Calculated properties

cesium lanthanum plutonium sulfide (Cs$_{4}$La$_{3}$PuS$_{8}$) (space group R$\bar{3}$m) by HSE06 => theoretical band gap E$_{g}$ 2.47 eV